Simulation summary

r2SCAN meta-GGA predicts that orthorhombic Ba-Cu-Sn compound BaCuSn2 (space group Cmmm, No. 65) has a computed band gap with spin-orbit coupling of 0.00 eV.

HSE06 hybrid DFT predicts that a random alloy of CuAl0.367Sc0.633O2 (space group P63/mmc) has a computed band gap with spin-orbit coupling of 3.57 eV, a computed least direct gap of 3.80 eV and a computed gap bowing of 0.71 eV.

r2SCAN meta-GGA predicts that tetragonal titanium tantalum platinum nitride (Ti2TaPtN) (space group P4/mmm, No. 123) has a computed band gap with spin-orbit coupling of 0.00 eV.

HSE06 hybrid DFT predicts that monoclinic gallium telluride (Ga2Te3) (space group Cm, No. 8) has a computed band gap with spin-orbit coupling of 0.00 eV. Experiment gives Ga2Te3 (sphalerite type, F-43m) a band gap of 1.1 eV.

r2SCAN meta-GGA predicts that cubic hafnium nickel germanide (Hf4Ni7Ge6) (space group Im-3m, No. 229) has a computed band gap with spin-orbit coupling of 0.00 eV.

r2SCAN meta-GGA predicts that hexagonal protactinium copper germanide (PaCuGe) (space group P-6m2, No. 187) has a computed band gap with spin-orbit coupling of 0.00 eV.

HSE06 hybrid DFT gives trigonal Al2GaIn3Zn6S15 (space group P31m, No. 157) a computed band gap with spin-orbit coupling of 2.30 eV.

HSE06 hybrid DFT predicts that cubic Y-Pd-Bi compound YPd2Bi (space group Fm-3m, No. 225) has a computed band gap with spin-orbit coupling of 0.00 eV.